| compound | symmetry | method | result | observed |
|---|---|---|---|---|
| YFeRuGe2 | I-4m2, No. 119 | DFT (r2SCAN) | E above hull 24 meV atom⁻¹; cohesive energy Ec 5.13 eV per atom; D(EF) 0.49 per eV per atom; bare electronic specific heat coefficient γ 5.75 mJ/(mol K²); mass per unit volume 7.62 g/cc | - |
| Sr2Bi2CuO6 | Cccm, No. 66 | r2SCAN+U+rVV10 | E above hull 51 meV atom⁻¹; D(EF) 0.09 per eV per atom; bare electronic specific heat coefficient γ 2.3 mJ/(mol K²); mass per unit volume 7.20 g/cc; formation energy per atom including spin-orbit coupling -1.848 eV per atom | Sr2Bi2CuO6 (Bi2201): density 7.05 g/cm³ (maximum density of ceramics, approximate); Sr2Bi2CuO6 (phase not stated): Sommerfeld coefficient 10 mJ/(mol K²) (single crystal, normal state in 5 T field, approximate, oxygen content 6+y) |
| Fe3Co4 | R3, No. 146 | PBEsol+DMFT | Sommerfeld coefficient γ 111.09 mJ/(mol K²) | - |
| Sr2Pd2Au | Immm, No. 71 | DFT (r2SCAN) | E above hull 14 meV atom⁻¹; cohesive energy Ec 3.75 eV per atom; D(EF) 0.29 per eV per atom; bare electronic specific heat coefficient γ 3.45 mJ/(mol K²); mass per unit volume 8.07 g/cc; formation energy per atom including spin-orbit coupling -0.708 eV per atom | - |